First-principles data

| compound | space group | functional | result |
|---|---|---|---|
| InGaBSb3 | Imm2 | PBEsol | conventional cell volume 317.9 Å³; number of atoms in the cell 12 |
| La3Ni2Ga2 | Pbcm | PBE | conventional cell volume (Z = 4) 631.7 Å³ |
| ZrTiV2Si4 | Pmm2 | PET-OMat-S (machine-learned potential) | conventional cell volume 120.2 Å³; number of formula units Z 1 |
| GaBPSb | P3m1 | PET-MAD-S 1.6 (machine-learned potential) | conventional cell volume (Z = 1) 76.65 Å³; volume per atom 19.16 Å³ |